When GaBAs₂ (R3m, no. 160) is calculated with GGA-PBEsol, the unit-cell volume (hexagonal axes) is 215.1 Å³ and the number of atoms in the cell is 12.

We ran r2SCAN meta-GGA on the W-Al compound WAl₁₂ (Im-3, no. 204) and found that its unit-cell volume is 428.5 Å³ and its number of atoms in the cell is 26.

When rock salt TiN is calculated with GGA-PBEsol, the volume of the conventional unit cell (Z = 4) is 74.42 Å³ and the volume per atom is 9.303 Å³.

We ran r2SCAN meta-GGA on FeCo5 (Cmmm) and found that its volume of the unit cell is 133.4 Å³, its number of formula units Z is 2 and its volume per atom is 11.12 Å³.

We ran r2SCAN meta-GGA on copper gold germanide (Cu₅AuGe₂) (I4/mmm, no. 139) and found that its unit cell volume is 214.4 Å³ and its number of formula units Z is 2.

When TaMo3 (P4/mmm) is calculated with GGA-PBE, the volume of the conventional unit cell (Z = 1) is 65.27 Å³ and the volume per atom is 16.32 Å³.

When K2LiBO3 (C2) is calculated with r2SCAN meta-GGA, the unit-cell volume (Z = 4) is 377.4 Å³.

We ran HSE06 hybrid DFT on potassium tantalum fluoride (KTaF₆) (R-3m, no. 166) and found that its unit cell volume (hexagonal axes, Z = 3) is 429.6 Å³.

We ran PET-MAD-S 1.6 (machine-learned potential) on AuCuSn2 (P-3m1) and found that its unit cell volume is 82.87 Å³ and its number of formula units Z is 1.

When manganese telluride (MnTe) (P4₂/mnm, no. 136) is calculated with GGA-PBEsol (remark: not the ground state), the unit cell volume (Z = 4) is 255.0 Å³ and the volume per atom is 31.88 Å³.

When monoclinic InGaO₃ is calculated with MACE-MPA-0 (machine-learned potential), the conventional cell volume is 239.8 Å³ and the number of atoms in the cell is 20.

When KAuI2 (I-42m) is calculated with r2SCAN+rVV10, the volume of the conventional unit cell is 605.4 Å³ and the number of formula units Z is 4.

When silver gallium tin oxide (AgGaSnO₂) (C2/m, no. 12) is calculated with r2SCAN+rVV10, the volume of the unit cell (Z = 8) is 624.8 Å³.

When zirconium tantalum carbide (ZrTa₃C₄) (Pm-3m, no. 221) is calculated with HSE06 hybrid DFT, the conventional cell volume is 91.04 Å³ and the number of atoms in the cell is 8.

When Ta₂S₈At (I422, no. 97) is calculated with r2SCAN+rVV10, the cell volume is 1048 Å³ and the number of formula units Z is 4.

We ran PET-OMat-S (machine-learned potential) on the Hf-Ni compound HfNi₃ (R-3m, no. 166) and found that its volume of the unit cell (hexagonal axes, 36 atoms) is 462.0 Å³.

We ran SCAN on Sn₂Si₃Ge₅ (I-4m2, no. 119) and found that its cell volume V is 480.7 Å³ and its number of formula units Z is 2.

When Sn₃GeSi₂ (I-4m2, no. 119) is calculated with PET-OMat-S (machine-learned potential), the cell volume (Z = 2) is 343.9 Å³.

When nickel arsenide (NiAs₂) (C2/c, no. 15) is calculated with DFT-LDA, the unit cell volume (12 atoms) is 200.1 Å³.

When MgGeN₂ (P3m1, no. 156) is calculated with r2SCAN meta-GGA, the cell volume is 47.73 Å³, the number of formula units Z is 1 and the volume per atom is 11.93 Å³.

When tantalum niobium germanide (TaNb₁₄Ge) (P4/mmm, no. 123) is calculated with r2SCAN meta-GGA, the unit-cell volume (Z = 1) is 286.1 Å³.

We ran r2SCAN meta-GGA on V₄SiTe₈ (F-43m, no. 216) (remark: doubtful) and found that its cell volume V is 1381 Å³, its number of formula units Z is 4 and its volume per atom is 26.56 Å³.

When cesium sodium lead oxide (CsNaPbO₃) (C2/c, no. 15) is calculated with r2SCAN+rVV10, the cell volume V is 431.3 Å³ and the number of atoms in the cell is 24.

When Ag₆NbP₅N₁₂ (Pc, no. 7) is calculated with r2SCANh, the cell volume is 557.3 Å³ and the number of formula units Z is 2.

When Au2Al2SeS3 (C2) is calculated with PET-MAD-S 1.6 (machine-learned potential), the cell volume (16 atoms) is 345.9 Å³ and the volume per atom is 21.62 Å³.

When FeTeSe (Pmn2₁, no. 31) is calculated with PET-OMat-S (machine-learned potential), the volume of the conventional unit cell is 113.5 Å³ and the number of formula units Z is 2.

We ran r2SCAN meta-GGA on the Au-Mn-Al compound Au₂MnAl (Fm-3m, no. 225) and found that its conventional cell volume (16 atoms) is 257.9 Å³ and its volume per atom is 16.12 Å³.

We ran GGA-PBEsol on scandium aluminum silicide (ScAlSi₂) (P-3m1, no. 164) and found that its cell volume V (Z = 2) is 139.4 Å³.

When Au3OI (R3m) is calculated with r2SCAN+rVV10, the unit-cell volume (hexagonal axes, 15 atoms) is 332.4 Å³.

We ran HSE06+D3 on C₁₆H₁₁N₃ (P-1, no. 2) and found that its volume of the unit cell (60 atoms) is 587.8 Å³.

We ran r2SCAN+U on MnMoSCl3 (C2/c) and found that its cell volume V is 545.8 Å³, its number of atoms in the cell is 24 and its volume per atom is 22.74 Å³.

We ran DFT-LDA on indium aluminum nitride (In₃AlN₄) (P3m1, no. 156) and found that its volume of the unit cell is 111.9 Å³ and its number of formula units Z is 1.